First-principles data

baryte (BaSO$_{4}$) / r2SCAN+D3 / E$_{f}$ -2.5 eV/atom; vs experiment: formation enthalpy -1473.2 kJ/mol (298 K)
cubic K$_{2}$SiF$_{6}$ in Fm$\bar{3}$m / r2SCAN / E$_{f}$ -3.4 eV/atom; vs experiment: formation enthalpy -2956 kJ/mol (298 K)
WSi$_{3}$C$_{4}$ in Cm / SG4 (remark: doubtful: it includes the strain energy of another functional's geometry) / E$_{f}$ 0.2 eV/atom
Ba$_{2}$RhPd$_{3}$Sn$_{4}$ in P$\bar{4}$m2 / r2SCAN / E$_{f}$ -0.7 eV/atom
Ni4AuSn3 in P4/mmm / r2SCAN / E$_{f}$ 0.0 eV/atom
ScNi$_{2}$RuC in P4/mmm / r2SCAN / E$_{f}$ -0.3 eV/atom
BaCaOSe in P63mc / HSE06 / E$_{f}$ -2.4 eV/atom
Sr$_{3}$Ti$_{2}$O$_{6}$ in Immm / r2SCAN+U / E$_{f}$ -3.2 eV/atom
LiBa$_{4}$Ga$_{5}$Se$_{12}$ in P$\bar{4}$2$_{1}$c / optB86b-vdW / E$_{f}$ -1.3 eV/atom
Cu3RuF8 in No. 4 / r2SCAN+U / E$_{f}$ -1.7 eV/atom
TmBiPo$_{3}$ in R3m / r2SCAN+rVV10 / E$_{f}$ -0.7 eV/atom
CsLuCdSe3 in Cmcm / SCAN / E$_{f}$ -1.5 eV/atom
Zr$_{6}$IrBiSb in P$\bar{6}$2c / PET-OMat-S (machine-learned potential) / E$_{f}$ -0.6 eV/atom
SnHg3S4 in P-43m / r2SCAN / E$_{f}$ -0.2 eV/atom
YAu$_{11}$In in C2/m / r2SCAN / E$_{f}$ -0.2 eV/atom
BaCu$_{2}$Sn$_{2}$ in C2/m / r2SCAN / E$_{f}$ -0.4 eV/atom
Sn2Ge4Se2Te3S in Cm / optB86b-vdW (remark: doubtful: it includes the strain energy of another functional's geometry) / E$_{f}$ -0.3 eV/atom
NiAgIn4 in P4/mmm / LDA (remark: doubtful: it includes the strain energy of another functional's geometry) / E$_{f}$ -0.1 eV/atom
Pd$_{4}$AuIn in C2/m / vdW-DF-C09 / E$_{f}$ -0.3 eV/atom
Cs$_{2}$W$_{3}$O$_{9}$(TeO$_{3}$) in P6$_{3}$ / vdW-DF-cx / E$_{f}$ -2.1 eV/atom
Y$_{3}$NTe$_{3}$ in P2$_{1}$/c / r2SCAN+rVV10 / E$_{f}$ -1.8 eV/atom
Rb$_{3}$Cu$_{2}$HgCl$_{9}$ in P$\bar{3}$m1 / r2SCAN+rVV10 / E$_{f}$ -1.4 eV/atom
C$_{7}$H$_{14}$ClN$_{10}$O$_{6}$Pr in P$\bar{1}$ / r2SCAN+rVV10 / E$_{f}$ -0.6 eV/atom
BaCu4Se3 in Cmcm / r2SCAN / E$_{f}$ -0.7 eV/atom
Y$_{3}$Sc$_{2}$GaN$_{6}$ in Cmmm / r2SCAN / E$_{f}$ -1.6 eV/atom
naquite (FeSi), geometry optimized with r2SCAN / RPA / E$_{f}$ -0.3 eV/atom; vs experiment: formation enthalpy -80.4 kJ/mol (cubic)
MgAl$_{2}$O$_{4}$ spinel in Fd$\bar{3}$m / r2SCAN / E$_{f}$ -3.3 eV/atom; vs experiment: formation enthalpy -2288 kJ/mol (spinel, 298 K)
Sn$_{2}$Se$_{2}$S in Cmc2$_{1}$ / r2SCAN+rVV10 / E$_{f}$ -0.4 eV/atom
Sc$_{2}$ZrTiN$_{4}$ in P2/m / r2SCAN / E$_{f}$ -2.1 eV/atom
Ba$_{3}$GeO$_{5}$ in R3m / r2SCAN / E$_{f}$ -2.7 eV/atom
TbPdAs in Pnma / r2SCAN / E$_{f}$ -1.3 eV/atom
BaSr$_{2}$Ca$_{2}$O$_{5}$ in C2/m / r2SCAN / E$_{f}$ -3.0 eV/atom